With r2SCAN, we obtain for Sr2Zn3Al (#187) a shear modulus of 20.8 GPa, a tensile modulus of 53.1 GPa, a Poisson ratio of 0.28, a crystal density of 4.32 g/cm^3, a bulk modulus B of 37.2 GPa and a Ranganathan–Ostoja-Starzewski anisotropy index of 0.80.
With r2SCAN+rVV10, we obtain for AuSbS3 (#14) a theoretical direct-gap volume deformation potential a_V of 1.86 eV and a bulk modulus B of 16.6 GPa.
With r2SCAN+U, we obtain for ScCrTeO6 (#163) a NN Te–O separation of 1.93 Å, a NN Cr–O separation of 1.98 Å and a NN Sc–O separation of 2.15 Å.
With r2SCAN, we obtain for rock-salt YSe (#225) an average Bader volume per Y atom of 16.2 Å^3 and an average Bader volume per Se atom of 31.6 Å^3.
With r2SCAN+rVV10, we obtain for Y7RuI12 (R-3) a Fermi-level DOS including spin-orbit effects of 0.26 per eV per atom.
Experiment gives Ni3Sn (P63/mmc) a formation enthalpy of -97.3 kJ/mol (298 K). Calculations on Ni3Sn (P63/mmc) with HSE06 (remark: doubtful: it includes the strain energy of another functional's geometry) yield a ΔE_f of -0.16 eV atom⁻¹.
With r2SCAN+rVV10, we obtain for AuRuTe4 (001) (#10) (terminated by half a layer of Au, with Te beneath) a work function Φ of 5.08 eV.
In experiments on Ag2SiO3 (orthorhombic, P212121), the density is 6070 kg/m³, or 6.07 g/cm³. Calculations on Ag2SiO3 (Cmc21) with r2SCAN yield a crystal density of 6.01 g/cm^3, an E_hull (compound itself excluded from the hull) of 43 meV atom⁻¹ and a cohesive energy (E_coh) of 4.70 eV atom⁻¹.
With HSE06, we obtain for the (Li_i–N_O) defect complex in α-quartz SiO2 (remark: the host may rearrange around N_O–Li_i(-2); some electrons of N_O–Li_i(-2) may be the host's own) a total magnetic moment in charge state -2 of 0 μ_B.
Calculations on RbEuBr3 (#140) with r2SCAN+rVV10 yield an absolute difference between majority- and minority-spin VBM energies of 3.80 eV and a spin splitting between the conduction band edges of 0.10 eV.
With r2SCAN with HSE06 band edges, we obtain for the point defect O_i in Tb3WO6(BO3) (#173) a zero-phonon energy for hole capture at a centre of charge -2 of 2.76 eV and a classical barrier height E_b for nonradiative h⁺ capture at q = -2 of 0.26 eV.
Calculations on BaIrAuBi2 (#11) with r2SCAN+rVV10 yield a volume-specific absorption cross-section σ_abs/V of a small sphere in H₂O (400–700 nm) of 20 μm²/μm³ and a volume-specific absorption cross-section σ_abs/V of a small sphere in H₂O (700–1350 nm) of 7.4 μm²/μm³.
Calculations on C12H8AgN3O5 (#2) with r2SCAN+rVV10 yield an average Bader volume per Ag atom of 19.4 Å^3, an average Bader volume per C atom of 9.1 Å^3, an average Bader volume per O atom of 14.5 Å^3, an average Bader volume per N atom of 11.3 Å^3 and an average Bader volume per H atom of 5.1 Å^3.
Calculations on cubic ZnGa2O4(100) covered by orthorhombic MoO3(100) with r2SCAN+rVV10 with HSE06 band edges yield a valence-band offset (film minus the substrate) of -0.16 eV and a conduction-band offset (film minus the substrate) of -1.38 eV.
With r2SCAN+D3(BJ), we obtain for CaMgSi2Ge (#6) a theoretical energy band gap of 0.00 eV.
With r2SCAN, we obtain for EuCuOSe (100) (#129) (EuCuOSe-terminated, with EuCuOSe beneath) a half the trace of the surface stress tensor (tensile positive) of 0.2 N/m.
Calculations on VAlO3 (P63/mmc) with PBEsol yield a D(E) averaged from about 0.2 eV below to about 0.2 eV above E_F of 0.884 states/eV per atom, a DOS spin polarization near E_F of 100 % and a highest spin magnetic moment among all atomic sites of 1.851 μ_B.
With HSE12s, we obtain for Na2CrO4 (#121) a theoretical energy band gap of 4.89 eV.
With r2SCAN with HSE06 band edges, we obtain for the point defect Sm_Ca in CaInF5 (#15) (defect formation energy minimized over growth conditions) a formation energy at the VBM for charge state +1 of -4.87 eV, a formation energy at the VBM for charge state 0 of 0.73 eV and a formation energy at the VBM for charge state -1 of 7.41 eV.
With SOGGA, we obtain for a neutral Al vacancy (site 2 of 2) in ScIn2Al2N5 (Cm) (30-atom cell, from the pure elements) (remark: doubtful: it includes the strain energy of another functional's geometry) a ΔE_f of 7.12 eV.
Calculations on GaAlBAs3 (#44) with PBEsol yield a ΔE_f of -0.09 eV atom⁻¹.
With r2SCAN, we obtain for LaSc4Ga5 (#123) an incompressibility of 77 GPa.
With PET-OMat-S (machine-learned potential), we obtain for La3Cu (#123) an incompressibility of 31 GPa.
Calculations on RbAgSe (#129) with PET-MAD-S 1.6 (machine-learned potential) yield a mean atomic volume of 28.3 Å³ per atom.